DFT results

* RhRu5 (Cmmm): r2SCAN unit cell volume 162.8 Å³, number of atoms in the cell 12
* LiAgScAlSe4 (I-4): PET-OMAD-S (machine-learned potential) unit cell volume (16 atoms) 395.5 Å³, volume per atom 24.72 Å³
* K2AgVS4 (potassium silver vanadium sulfide) (Fddd): BEEF-vdW unit cell volume (Z = 8) 1783 Å³
* MgAl2Se4 (magnesium aluminum selenide) (P3m1): HSEsol unit cell volume (Z = 4) 633.6 Å³
* Li3LuAs2 (C2/m): HSE06 unit cell volume 202.1 Å³, number of atoms in the cell 12, volume per atom 16.84 Å³
* CsTaSe6 (cesium tantalum selenide) (C2): r²SCAN+rVV10 unit cell volume (32 atoms) 989.8 Å³
* CSi3Ge4 (P3m1): GFN1-xTB (tight binding) unit cell volume 164.7 Å³, number of formula units Z 1
* ZnGaON (Pca21): HSE06 unit cell volume (Z = 4) 186.6 Å³, volume per atom 11.66 Å³
* Pt-Al-Sn compound Pt4Al7Sn (P-43m): r2SCAN unit cell volume 212.9 Å³, number of atoms in the cell 12, volume per atom 17.74 Å³
* AuBi (P63/mmc): r2SCAN unit cell volume (Z = 2) 102.5 Å³
* Cu4PbGeS4Se2 (Cm): r2SCAN unit cell volume (24 atoms) 496.5 Å³
* Zr-Ru-Cd compound Zr3RuCd2 (P4/mmm): LDA unit cell volume 115.0 Å³, number of atoms in the cell 6, volume per atom 19.16 Å³